Computed values

tetragonal CaRhSi2P [I4mm, No. 107], element: Rh; r2SCAN; average Rh 3d5/2 screening shift: 0.53 eV